Calculated properties

At the r2SCAN level, LiB4Se3 [R-3] shows a magnetic moment per formula unit of 0.00 μB. At the r2SCAN level, Ba13Ca3 [Amm2, no. 38] shows a magnetic moment of 0.56 μB/formula unit. At the r2SCAN+U level, Ruddlesden-Popper Sr3Cr2O7 [I4/mmm, no. 139] shows a magnetic moment of 0.00 μB per formula unit. According to PBE, PtSBr2 [P-4m2, no. 115] has a magnetic moment of 0.00 μB per formula unit. According to HSE06, TlPaO3 [Pm-3m, no. 221] has a magnetic moment of 0.00 μB per formula unit. At the HSE06 level, Ca2Y2Mn2O9 [P321, no. 150] (remark: the magnetic order is undecided) shows a magnetic moment of 2.00 μB per formula unit. According to r2SCAN, Chevrel phase LiMo6Se8 (remark: the magnetic order is undecided) has a magnetic moment per formula unit of 0.50 μB. At the r2SCAN level, Sr2RhSnO6 [P2_1/c, no. 14] shows a net moment per formula unit of 0.00 μB. According to r2SCAN, Mg2OSe [Pmmn, no. 59] has a magnetic moment per formula unit of 0.00 μB. At the r2SCAN+rVV10 level, MnMoS4 [P2/m] (remark: another spin order may be lower) shows a total spin moment of 4.59 μB per formula unit. According to r2SCAN, V2CrH6 [Immm, no. 71] has a total magnetic moment per formula unit of 0.00 μ_B. At the r2SCAN level, CaNiB3O7 [Cmme, no. 67] (remark: another spin order may be lower) shows a total spin moment of 1.00 μB per formula unit. According to PBE+U, SrGeVO4 [Pnma, no. 62] has a net magnetic moment of 0.00 μB per formula unit. At the r2SCAN level, BaReN2 [I-42d] shows a total magnetic moment of 0.00 μB per formula unit. At the r2SCAN level, Mg3Se2S [Cc, no. 9] shows a net moment of 0.00 μB/formula unit. At the r2SCAN+U level, scheelite-type barium molybdate(VI) [I4_1/a, no. 88] shows a magnetic moment per formula unit of 0.00 μB. At the revTPSS level, Na3Li3Zn2NiO6 [P31m, no. 157] (remark: another spin order may be lower) shows a total spin moment of 2.00 μB/formula unit. According to PBE, Y2MnNiO6 [P-6m2, no. 187] (remark: another spin order may be lower) has a total magnetic moment per formula unit of 3.76 μB. According to r2SCAN+rVV10, K4Mn2SnAs4 [I-42m, no. 121] has a total magnetic moment per formula unit of 0.00 μ_B. At the PBE level, Ag2F9 [P321, no. 150] shows a total magnetic moment of 1.00 μB/formula unit. At the r2SCAN level, Ta4Mo3S14 [R3, no. 146] shows a magnetic moment of 0.00 μB per formula unit. At the r2SCAN level, Tl2Ba2Cu3F12 [Pn-3, no. 201] shows a total spin moment of 3.00 μB per formula unit. At the PBEsol+SOC level, Co3Ag2Sn [C2/m, no. 12] (remark: another spin order may be lower) shows a magnetic moment per formula unit of 4.91 μB. According to PBEsol, BaBi2O4 [C2/m, no. 12] has a magnetic moment of 0.00 μB per formula unit.